Simulation summary

Calculations on tetragonal intermetallic Sc6Au4AlIn in I4/mmm with DFT (PBEsol) yield a unit cell volume of 466.2 Å³ and a number of formula units Z of 2.
With r2SCAN+rVV10, we obtain for monoclinic lead magnesium fluoride (Pb2MgF6) in P21 a unit cell volume of 243.0 Å³, a number of atoms in the cell of 18 and a volume per atom of 13.50 Å³.
Calculations on rhombohedral intermetallic MgHf in R-3m with r2SCAN+SOC yield a unit cell volume (hexagonal axes) of 130.5 Å³, a number of atoms in the cell of 6 and a volume per atom of 21.75 Å³.
With HSE06 hybrid DFT, we obtain for cubic lanthanum carbide (La4C3) in I-43d a unit cell volume (Z = 4) of 615.7 Å³.
Calculations on monoclinic intermetallic AgAl4 in C2/m with DFT (PBEsol) yield a unit cell volume (Z = 2) of 163.1 Å³.
With PET-MAD-S 1.6+D3(BJ) (machine-learned potential), we obtain for monoclinic ScCl2Br in C2/m a unit cell volume of 439.1 Å³ and a number of formula units Z of 4.
With r2SCAN meta-GGA, we obtain for orthorhombic intermetallic CuZn3 in Cmcm a unit cell volume (16 atoms) of 210.6 Å³.
With r2SCAN+U, we obtain for orthorhombic nickel iron oxide (NiFe10O16) in C2221 a unit cell volume (108 atoms) of 1171 Å³ and a volume per atom of 10.84 Å³.
Calculations on monoclinic titanium tin telluride (TiSnTe6) in Pm with rev-vdW-DF2 yield a unit cell volume of 246.5 Å³ and a number of formula units Z of 1.
With SevenNet-l3i5 (machine-learned potential), we obtain for rhombohedral indium gallium aluminum oxide (InGa2AlO6) in R3 a unit cell volume (hexagonal axes) of 314.2 Å³ and a number of atoms in the cell of 30.
Calculations on BaCa2ScTi2O9 in P-3m1 with r2SCAN meta-GGA yield a unit cell volume of 187.4 Å³ and a number of formula units Z of 1.
With DFT-LDA, we obtain for rocksalt silver(I) bromide a unit cell volume (Z = 4) of 174.1 Å³.